Compound & Space group & Case & Method & Result \\
\hline
Hf0.259Ti0.741Se2 & No. 164 & random substitutional alloy & r2SCAN+rVV10 & mixing energy 10.3 meV/atom; interaction parameter 0.161 eV per shared site; density 5.79 g/cm³; volume above Vegard's law 0.3 % \\
MgW0.25Mo0.75O4 & No. 13 & random substitutional alloy & r2SCAN & mixing energy -0.1 meV/atom; interaction parameter -0.003 eV per shared site; density 5.24 g/cm³; volume above Vegard's law 0.0 % \\
LaRh0.5Pt0.5 & No. 63 & random substitutional alloy & r2SCAN & mixing energy -9.1 meV/atom; interaction parameter -0.073 eV per shared site; density 9.77 g/cm³; volume above Vegard's law 0.0 % \\
Ni3Pt0.25Al0.75 & No. 221 & random substitutional alloy & r2SCAN & mixing energy 23.7 meV/atom; interaction parameter 0.505 eV per shared site; net spin moment 0.33 μB/atom; density 9.08 g/cm³; volume above Vegard's law 0.2 % \\
ZnSi0.125Ge0.875N2 & No. 33 & random substitutional alloy & r2SCAN & mixing energy 3.0 meV/atom; interaction parameter 0.110 eV per shared site; density 5.94 g/cm³; volume above Vegard's law 0.0 % \\
Cu0.375Ag0.625AlS2 & No. 122 & random substitutional alloy & r2SCAN & mixing energy 12.7 meV/atom; interaction parameter 0.216 eV per shared site; density 3.77 g/cm³; volume above Vegard's law -0.2 % \\
V3Se3Te & C2/m & random alloy & r2SCAN & mixing energy 23.4 meV/atom; interaction parameter 0.219 eV per shared site; net spin moment 0.00 μB/atom; density 5.94 g/cm³; volume above Vegard's law 0.3 % \\
ZnCdS (Zn content 89.1%) & No. 216 & random substitutional alloy & r2SCAN & mixing energy 7.2 meV/atom; interaction parameter 0.149 eV per shared site; density 4.23 g/cm³; volume above Vegard's law -0.1 % \\